DFT results

HSE06 hybrid DFT gives PbCdNiO4 in No. 74 a maximum absolute site-projected moment within Ni spheres of 1.72 μ_B.
HSE06 hybrid DFT predicts that CeNiNpO6 in No. 163 has a maximum absolute site-projected moment within Ni spheres of 1.70 μ_B and a maximum absolute site-projected moment within Np spheres of 1.05 μ_B.
HSE06 hybrid DFT gives quadruple perovskite BiCu3Mn4O12 a maximum absolute site-projected moment within Mn spheres of 2.93 μ_B and a maximum absolute site-projected moment within Cu spheres of 0.73 μ_B.
HSE06 hybrid DFT gives Cs(NO3)2 in C2/c a maximum absolute site-projected moment within O spheres of 0.14 μ_B.
HSE06 hybrid DFT gives Ba2Cu2CoAmO7 in No. 47 a maximum absolute site-projected moment within Am spheres of 5.32 μ_B, a maximum absolute site-projected moment within Co spheres of 2.03 μ_B, a maximum absolute site-projected moment within Cu spheres of 0.74 μ_B and a maximum absolute site-projected moment within O spheres of 0.19 μ_B.
HSE06 hybrid DFT gives TlCeF6 in No. 225 a maximum absolute site-projected moment within Tl spheres of 0.23 μ_B and a maximum absolute site-projected moment within Ce spheres of 0.19 μ_B.
HSE06 hybrid DFT predicts that MnSnI4 in No. 12 has a maximum absolute site-projected moment within Mn spheres of 4.64 μ_B.
HSE06 hybrid DFT predicts that Rb2Ni3PdF12 in No. 166 has a maximum absolute site-projected moment within Ni spheres of 1.74 μ_B.